{"compound": "tetragonal Mg₂Co₂Si", "space_group": "P4/mbm, No. 127", "system": "in the unit cell of Mg₂Co₂Ge", "method": "HSE06", "calculated band gap [eV]": 0.00}